Simulation summary

When In3PdCu2Y3 [P-62m, no. 189] is calculated with DFT-HSE06, the volume of the unit cell is 193.2 Å³ and the number of atoms in the cell is 9. We ran r2SCAN+rVV10 on ThHTeI [R3m, no. 160] and found that its volume of the unit cell (hexagonal axes) is 340.3 Å³ and its number of atoms in the cell is 12. When ZrSnS4 [P63/mmc] is calculated with r2SCAN+rVV10, the volume of the unit cell (Z = 2) is 272.5 Å³. When AgNiBa2N [P4/mmm, no. 123] is calculated with SevenNet-0 (machine-learned potential), the volume of the unit cell (Z = 1) is 126.4 Å³ and the volume per atom is 25.28 Å³. We ran DFT-r2SCAN on Rh3MgC [Pm-3m, no. 221] and found that its volume of the unit cell (Z = 1) is 65.70 Å³. We ran WC on copper aluminium diselenide (CuAlSe2) [Pmn21, no. 31] and found that its volume of the unit cell is 176.2 Å³ and its number of atoms in the cell is 8. We ran DFT-HSE06 on SnCSi [P-3m1, no. 164] and found that its volume of the unit cell is 103.4 Å³ and its number of formula units Z is 2. When Al9Ni4La11 [Cmmm, no. 65] is calculated with DFT-r2SCAN, the volume of the unit cell (Z = 2) is 1192 Å³. When AlBP2 [P-4m2, no. 115] is calculated with PET-OMat-S (machine-learned potential), the volume of the unit cell (4 atoms) is 64.19 Å³. When Au3K3P2 [R-3m, no. 166] is calculated with DFT-PBE, the volume of the unit cell (hexagonal axes) is 675.1 Å³ and the number of atoms in the cell is 24. We ran OFR2 on Ta2CaSrBa2O9 [P-3m1, no. 164] and found that its volume of the unit cell is 214.8 Å³, its number of formula units Z is 1 and its volume per atom is 14.32 Å³. When Zn2Ba [P6/mmm, no. 191] is calculated with DFT-HSE06, the volume of the unit cell is 88.65 Å³ and the number of formula units Z is 1. We ran DFT (LDA) on GaInSc2Se6 [P-3m1, no. 164] and found that its volume of the unit cell is 246.0 Å³ and its number of atoms in the cell is 10. When Zn3Cu4 [I4/mmm, no. 139] is calculated with MACE-MPA-0 (machine-learned potential), the volume of the unit cell is 181.4 Å³, the number of atoms in the cell is 14 and the volume per atom is 12.95 Å³. When Pt3EuAs [P4/nmm, no. 129] is calculated with PBE+U, the volume of the unit cell is 196.2 Å³ and the number of atoms in the cell is 10. We ran DFT-r2SCAN on PaGaBaO5 [C2/c, no. 15] and found that its volume of the unit cell is 532.5 Å³, its number of formula units Z is 4 and its volume per atom is 16.64 Å³.